Computed values

When ordered K₂.₅Li₀.₅Sb₀.₅As₀.₅ (R3m, No. 160) is calculated with HSE06, the E_form is -0.45 eV per atom.
When AlSb₃S₂Se₄ (Cm, No. 8) is calculated with HSE06, the E_form is -0.37 eV per atom.
We ran r2SCAN+U on perovskite YTiO₃ and found that its E_form is -3.60 eV per atom.
When GaAl3N2P2 (P3m1) is calculated with PBEsol, the E_form is -0.54 eV per atom.
We ran r2SCAN+rVV10 on C₁₆H₁₈Cl₂N₂O₁₀Pd (P1̄, No. 2) and found that its E_form is -0.52 eV per atom.
We ran MACE-MPA-0 (machine-learned potential) on ordered In₀.₅Ga₀.₅Sb₀.₅As₀.₅ (P3m1, No. 156) and found that its E_form is -0.17 eV per atom.
We ran RPA@PBEsol on Mn₂AlInN (P4/mmm, No. 123) (remark: doubtful: it includes the strain energy of another functional's geometry) and found that its E_form is -0.07 eV per atom.
When LaCoIn₄ (Pmma, No. 51) is calculated with r²SCAN, the E_form is -0.33 eV per atom.
We ran PBEsol on LaCoIn₆ (P4/mmm, No. 123) and found that its E_form is -0.19 eV per atom.
When CuCd₂InSe₄ (I4̄2m, No. 121) is calculated with r2SCAN+rVV10, the E_form is -0.62 eV per atom.
When Ag₂NiO₃ (P3̄m1, No. 164) is calculated with r2SCAN+U, the E_form is -0.46 eV per atom.
When Na₃Tl₃MnI₈ (R3̄m, No. 166) is calculated with r2SCAN+U+rVV10, the E_form is -1.01 eV per atom.
When IrAsTe (Pmn2₁, No. 31) is calculated with HSE06 (remark: doubtful: it includes the strain energy of another functional's geometry), the E_form is -0.63 eV per atom.
We ran r²SCAN on Zn₂TiGeN₄ (I4̄, No. 82) and found that its E_form is -0.65 eV per atom.
When AlVO3 (R-3) is calculated with r2SCAN+U, the E_form is -2.93 eV per atom.
We ran r²SCAN on Y₃Ni₄Si₄ (Immm, No. 71) and found that its E_form is -0.85 eV per atom.
When Sc5InGaN7 (R3m) is calculated with r²SCAN, the E_form is -1.56 eV per atom.
We ran HSEsol on GeAs₄O₁₂ (Pbcn, No. 60) and found that its E_form is -1.24 eV per atom.
We ran r2SCAN+rVV10 on K₂NaScCl₆ (P2₁/c, No. 14) and found that its E_form is -2.40 eV per atom.
We ran r²SCAN on CaHf₆TiCo₆PtSb₇As (R3m, No. 160) and found that its E_form is -0.79 eV per atom.
We ran r²SCAN on telluropalladinite (Pd₉Te₄) and found that its E_form is -0.32 eV per atom.
When CaZnSnAs₂ (Cmc2₁, No. 36) is calculated with r²SCAN, the E_form is -0.62 eV per atom.
We ran PBEsol on ordered PbGe₀.₅Sn₀.₅ (R3̄m, No. 166) and found that its E_form is 0.23 eV per atom.
We ran r2SCAN-L on Hf₂Ti₂BiSb (I4mm, No. 107) and found that its E_form is -0.29 eV per atom.
When PdAuF5 (C2/c) is calculated with r²SCAN, the E_form is -1.20 eV per atom.
When MnGeTe₂ (Pmn2₁, No. 31) is calculated with r2SCAN+rVV10, the E_form is -0.28 eV per atom.
When AcP₃N₆ (Ibam, No. 72) is calculated with r²SCAN, the E_form is -0.72 eV per atom.
We ran r2SCAN+rVV10 on ordered Zr₀.₅Ti₀.₅Te₀.₅SeS₀.₅ (P2/m, No. 10) (remark: doubtful: it includes the strain energy of another functional's geometry) and found that its E_form is -1.36 eV per atom.
We ran r²SCAN on SrCaS4 (P4/nbm) and found that its E_form is -1.61 eV per atom.
When Mn₂N (Pnnm, No. 58) is calculated with r²SCAN, the E_form is -0.36 eV per atom.
When MnPd₇ (Fm3̄m, No. 225) is calculated with r²SCAN, the E_form is -0.20 eV per atom.
We ran r2SCAN+rVV10 on La₆AlTe₂ (P6̄2m, No. 189) and found that its E_form is -0.91 eV per atom.